Computed values

LaMn$_2$Ge$_2$ in Fmmm, no. 69 | PBEsol | volume of the unit cell: 349.2 Å³ | number of atoms in the cell: 20
LiInO$_2$ in R-3m, no. 166 | MACE-MPA-0+D3(BJ) (machine-learned potential) | unit-cell volume (hexagonal axes, Z = 3): 130.9 Å³
ZrCuAu in P-6m2, no. 187 | r2SCAN | unit cell volume (3 atoms): 50.76 Å³
Sc$_4$Nb$_2$Sn$_3$C$_3$ in C2/c, no. 15 | r2SCAN | volume of the conventional unit cell: 823.2 Å³ | number of atoms in the cell: 48
MgSnCTe in R3m, no. 160 | PBEsol | volume of the unit cell (hexagonal axes, 12 atoms): 289.2 Å³
In$_2$AsP in I-42d, no. 122 | r²SCAN+rVV10 | unit-cell volume: 428.2 Å³ | number of formula units Z: 4
HfCuPb in Pnma | PET-OMat-S (machine-learned potential) | cell volume: 238.2 Å³ | number of formula units Z: 4
(H$_3$O)$_8$NiSn$_3$(Cl$_2$)Cl$_{22}$·32H$_2$O in P1, no. 1 | r²SCAN+rVV10 | conventional cell volume: 1718 Å³ | number of atoms in the cell: 156
Co3Ni5 in P2/m | PBEsol | cell volume V (Z = 1): 83.12 Å³ | volume per atom: 10.39 Å³
CaBi in P6$_3$/mmc, no. 194 | vdW-DF3-opt2 | unit cell volume (4 atoms): 136.0 Å³ | volume per atom: 33.99 Å³
Nb2Mo4IrAl in Pm | SOGGA11 | cell volume V (8 atoms): 126.5 Å³
HfZrRuTe in P4/nmm, no. 129 | r2SCAN | unit cell volume: 160.0 Å³ | number of formula units Z: 2
TlBiS$_2$ in P-6m2, no. 187 | PBEsol | unit cell volume: 117.2 Å³ | number of formula units Z: 1 | volume per atom: 29.30 Å³
CdZn$_3$S$_4$ in P3m1, no. 156 | LDA | volume of the conventional unit cell: 158.1 Å³ | number of formula units Z: 1
InSiS$_3$ in R-3, no. 148 | optB86b-vdW | cell volume V (hexagonal axes): 653.4 Å³ | number of formula units Z: 6 | volume per atom: 21.78 Å³
LiZrIrSi in F-43m, no. 216 | PBEsol | volume of the conventional unit cell: 233.1 Å³ | number of formula units Z: 4
GaB$_5$N$_3$As$_3$ in Cm, no. 8 | PBEsol | volume of the unit cell (24 atoms): 252.4 Å³
Cu10Hg4AlGa in Cmmm | LDA+SOC | unit cell volume: 427.1 Å³ | number of formula units Z: 2 | volume per atom: 13.35 Å³
SrMg$_5$Sb$_4$ in P-3m1, no. 164 | r2SCAN | conventional cell volume: 282.8 Å³ | number of atoms in the cell: 10 | volume per atom: 28.28 Å³
Cs$_2$Na(NH$_2$)$_3$ in P4$_2$/m, no. 84 | r2SCAN | cell volume V (Z = 4): 787.7 Å³ | volume per atom: 16.41 Å³
MgGa in Cmcm, no. 63 | PBEsol | volume of the unit cell: 158.4 Å³ | number of atoms in the cell: 8
B$_2$AsP in Pna2$_1$, no. 33 | r2SCAN | unit cell volume: 201.9 Å³ | number of formula units Z: 4 | volume per atom: 12.62 Å³
ZrHfSnTe6 in P3m1 | LDA | conventional cell volume: 256.4 Å³ | number of formula units Z: 1 | volume per atom: 28.49 Å³
LuIn3C3 in P63/mmc | HISS | unit cell volume: 218.6 Å³ | number of atoms in the cell: 14
LaNiC$_2$ in Amm2, no. 38 | MACE-MPA-0 (machine-learned potential) | unit-cell volume: 111.3 Å³ | number of formula units Z: 2
ZnSiSb2 in Pna21 | HSE06 | unit cell volume: 441.4 Å³ | number of formula units Z: 4
Ba$_8$SrAg$_6$ in R-3, no. 148 | r2SCAN | volume of the unit cell (hexagonal axes): 1847 Å³ | number of atoms in the cell: 45
Bi4Te3O4 in Amm2 | r2SCAN | cell volume (Z = 2): 488.3 Å³
Ba$_2$Cd(BO$_3$)$_2$ in Ccce, no. 68 | r²SCAN0 | unit-cell volume (Z = 4): 715.9 Å³
SbBP$_2$ in P-3m1, no. 164 | rev-vdW-DF2 | unit cell volume (Z = 2): 140.5 Å³
TaNb2CN2 in Immm | PBEsol | unit cell volume (12 atoms): 128.2 Å³
Sn2SSe in Pmn21 | rev-vdW-DF2 | cell volume: 207.5 Å³ | number of formula units Z: 2